Computed values

compound & symmetry & functional & result \\
\hline
KCrP2Se7 & #5 & r2SCAN+rVV10 & mean Bader basin volume (K) 23.8 Å³; mean Bader basin volume (Cr) 10.8 Å³; mean Bader basin volume (P) 15.1 Å³; mean Bader basin volume (Se) 32.9 Å³ \\
AgMg4(AsO4)3 & I-42d & r2SCAN & mean Bader basin volume (Ag) 16.8 Å³; mean Bader basin volume (Mg) 4.8 Å³; mean Bader basin volume (As) 7.5 Å³; mean Bader basin volume (O) 14.0 Å³ \\